Crystal  Space group  Case  Functional  Remark  Result
crystalline Cu5Sn4  -  -  r²SCAN  -  ΔV/V on formation from the elements -6.04 %; enthalpy of formation -25.38 kJ/mol; energy relative to competing phases 14.67 kJ/mol
GaMnHf  Amm2  -  r²SCAN  -  convex hull distance ΔE_hull 17 meV atom⁻¹; cohesive energy (E_coh) 4.53 eV per atom; D(E_F) 0.59 per eV per atom; unrenormalized Sommerfeld coefficient γ_0 4.17 mJ/(mol K²); D_calc 10.33 g/cm³; ΔH_f (incl. SOC) -0.392 eV per atom
AgTe5  Cmcm  -  r2SCAN+rVV10  -  convex hull distance ΔE_hull 22 meV atom⁻¹; cohesive energy (E_coh) 2.61 eV per atom; D(E_F) 0.53 per eV per atom; unrenormalized Sommerfeld coefficient γ_0 7.44 mJ/(mol K²); D_calc 7.03 g/cm³; ΔH_f (incl. SOC) 0.001 eV per atom
Rh6WSc  P4/mmm  -  r²SCAN  -  convex hull distance ΔE_hull 0.0 meV atom⁻¹; cohesive energy (E_coh) 6.08 eV per atom; D(E_F) 0.56 per eV per atom; unrenormalized Sommerfeld coefficient γ_0 10.56 mJ/(mol K²); D_calc 12.21 g/cm³; ΔH_f (incl. SOC) -0.494 eV per atom
AgPdSr3  P2_1/c  -  r²SCAN  -  convex hull distance ΔE_hull 36 meV atom⁻¹; cohesive energy (E_coh) 2.83 eV per atom; D(E_F) 0.57 per eV per atom; unrenormalized Sommerfeld coefficient γ_0 6.75 mJ/(mol K²); D_calc 4.56 g/cm³
PtFe2O  C2  -  r²SCAN  -  convex hull distance ΔE_hull 380 meV atom⁻¹; cohesive energy (E_coh) 4.98 eV per atom; D(E_F) 0.30 per eV per atom; unrenormalized Sommerfeld coefficient γ_0 2.84 mJ/(mol K²); D_calc 9.85 g/cm³; ΔH_f (incl. SOC) -0.501 eV per atom
V4SnO12  C2  -  r²SCAN  -  phonon contribution to the entropy (T = 50 K) 39 J/(mol K); phonon contribution to the entropy (T = 100 K) 105 J/(mol K); phonon contribution to the entropy (T = 200 K) 238 J/(mol K); phonon contribution to the entropy (T = 298 K) 347 J/(mol K); phonon contribution to the entropy (T = 600 K) 588 J/(mol K); phonon contribution to the entropy (T = 1000 K) 789 J/(mol K)
Bi5Pd6Ca3  Immm  -  r²SCAN  -  convex hull distance ΔE_hull 26 meV atom⁻¹; cohesive energy (E_coh) 3.62 eV per atom; D(E_F) 0.41 per eV per atom; unrenormalized Sommerfeld coefficient γ_0 13.7 mJ/(mol K²); D_calc 9.37 g/cm³; ΔH_f (incl. SOC) -0.559 eV per atom
AgAuS4  P2/c  -  r²SCAN  -  phonon contribution to the entropy (T = 50 K) 31.8 J/(mol K); phonon contribution to the entropy (T = 100 K) 76.8 J/(mol K); phonon contribution to the entropy (T = 200 K) 148.8 J/(mol K); phonon contribution to the entropy (T = 298 K) 199.8 J/(mol K); phonon contribution to the entropy (T = 600 K) 298.8 J/(mol K); phonon contribution to the entropy (T = 1000 K) 373.8 J/(mol K)
melt-quenched amorphous germanium-antimony-tellurium-selenium (22 at.% Ge, 5 at.% Sb, 49 at.% Te and 24 at.% Se)  -  -  r2SCAN+rVV10  a learned potential made the glass  vibrational entropy at 300 K 5.53 k_B per atom; zero-point energy (ZPE) 22.0 meV atom⁻¹
CuNiLaNaAs2  P-6m2  -1.6% biaxial strain in the (0001) plane  PBEsol+DMFT  -  electronic specific heat coefficient 4.728 mJ/(mol K²)
HfMn2  P63/mmc  -  r²SCAN  -  convex hull distance ΔE_hull 26 meV atom⁻¹; cohesive energy (E_coh) 4.44 eV per atom; D(E_F) 0.69 per eV per atom; unrenormalized Sommerfeld coefficient γ_0 4.89 mJ/(mol K²); D_calc 10.1 g/cm³; ΔH_f (incl. SOC) -0.170 eV per atom